Simulation summary

At the HSE06, with r2SCAN's spin-orbit correction level, SbI2Cl (space group P-1) (light: 405, lifetime: 1, gap: HSE06, bands: semilocal) shows a calculated bandgap of the PV cell absorber of 3.02 eV.
According to HSE06, with r2SCAN's spin-orbit correction, orthorhombic As1 N1 Sr3 (space group Pnma) (light: sun, lifetime: 1, gap: HSE06, bands: semilocal) has a calculated bandgap of the PV cell absorber of 1.55 eV.